Simulation summary

C22H16Cd3N30S6 (P-1)
functional: DFT-HSE06
calculated band-gap energy: 4.56 eV

InAlSeS2 (P6_1)
functional: DFT-HSE06
calculated band-gap energy: 2.92 eV

In5I6 (C2/m)
functional: r²SCAN+rVV10
calculated band-gap energy: 0.00 eV

Co3InC (Pm-3m)
functional: HSE12s
calculated band-gap energy: 0.00 eV

NaDyCu2F8 (I422)
functional: DFT-HSE06
remark: 4f levels left out
calculated band-gap energy: 5.61 eV

Ag2ZnSiSe2S2 (C2)
functional: DSH
calculated band-gap energy: 2.81 eV

Ca2FeNbO6 (P2_1/c)
functional: DFT-HSE06
calculated band-gap energy: 3.53 eV

Zr5TaRu8Ga2 (P2/m), +2.4% biaxial strain in the (100) plane, other dimensions held
functional: HISS
calculated band-gap energy: 0.00 eV

MnGeSe4 (C2/m), spins alternating (010) planes
functional: DFT-HSE06
calculated band-gap energy: 0.00 eV

CdZn2HgS4 (I-4), on the lattice of CdZn2HgSe4
functional: DFT-HSE06
calculated band-gap energy: 1.65 eV

HgMo2Te4 (R-3m)
functional: HSE06+D3
calculated band-gap energy: 1.03 eV

TiS (P-6m2), +0.8% biaxial strain in the (11-20) plane
functional: DFT-r2SCAN
calculated band-gap energy: 0.00 eV